Calculated properties

- Ge6 In14 S28 Se1 (space group P-1): r²SCAN volume of the unit cell (49 atoms) 1133 Å³
- Pd2 Te2 Y7 (space group Imm2): r²SCAN volume of the conventional unit cell (Z = 2) 608.7 Å³
- ordered Ga0.5Al0.5P (space group P-4m2): r²SCAN conventional cell volume (4 atoms) 82.29 Å³
- NaYTeS (space group R3m): r2SCAN+rVV10 unit cell volume (hexagonal axes, 12 atoms) 317.6 Å³
- MoTe2 (space group P63mc): r2SCAN+rVV10 unit cell volume (12 atoms) 312.9 Å³
- Ag4 Cl5 Na1 (space group I4/mmm): r²SCAN conventional cell volume (Z = 2) 428.6 Å³
- As1 B1 In4 P4 (space group Imm2): MACE-MPA-0 (machine-learned potential) conventional cell volume 476.0 Å³, number of atoms in the cell 20
- ordered TaVSi2Sb1.5P0.5 (space group I4mm): HISS unit cell volume (24 atoms) 386.0 Å³, volume per atom 16.09 Å³
- Au3 Bi1 Sb1 Sn1 (space group Cmcm): PET-OMAD-S (machine-learned potential) volume of the unit cell 563.3 Å³, number of formula units Z 4
- Ge3 Mn1 S2 Se2 (space group Imm2): MACE-MPA-0 (machine-learned potential) unit cell volume 332.3 Å³, number of formula units Z 2, volume per atom 20.77 Å³
- Al5 As5 Ga1 Sb1 (space group P3m1): GGA-PBEsol conventional cell volume 285.6 Å³, number of atoms in the cell 12
- Mo1 O6 Sr2 Zn1 (space group Fm-3m): GGA-PBE unit cell volume 515.0 Å³, number of formula units Z 4
- PdAu4Sn (space group P-1): GGA-PBEsol unit cell volume (6 atoms) 104.1 Å³
- Ca2YSe3 (space group C2/m): HSE volume of the unit cell 301.0 Å³, number of atoms in the cell 12
- AgAl2Se3I (space group Cm): GGA-PBEsol unit-cell volume 372.7 Å³, number of atoms in the cell 14
- Ir1 Mo1 Nb1 Ru1 (space group Pmmm): r²SCAN unit cell volume 60.82 Å³, number of formula units Z 1
- C1 Hf1 N3 Nb3 (space group Pm-3m): DFT-LDA cell volume 86.61 Å³, number of formula units Z 1
- Hf3 O8 Sc5 (space group R-3m): GGA-PBEsol unit-cell volume (hexagonal axes, Z = 3) 528.0 Å³
- Mo3 Ta1 (space group Pm-3n): MACE-MPA-0 (machine-learned potential) volume of the conventional unit cell (8 atoms) 132.4 Å³
- CsSnSe3 (space group P-1): r²SCAN volume of the unit cell (Z = 2) 363.8 Å³, volume per atom 36.38 Å³
- wurtzite-derived Zn2PN3: GGA-PBEsol volume of the unit cell 249.1 Å³, number of formula units Z 4
- Ge1 O3 Ti1 (space group P4mm): GGA-PBEsol conventional cell volume (Z = 1) 61.69 Å³
- F7 Li2 Mg1 Mn1 (space group Ima2): PBE+U volume of the conventional unit cell (44 atoms) 541.6 Å³
- C1 N1 Th1 (space group C2/m): r²SCAN conventional cell volume (Z = 4) 203.6 Å³